Computed values

Li2MnSnO4 (space group Pc) by derived from displacements and Berry phases for the dielectric response (r²SCAN) → average frequency ω_avg of the polar lattice vibrations 340 cm⁻¹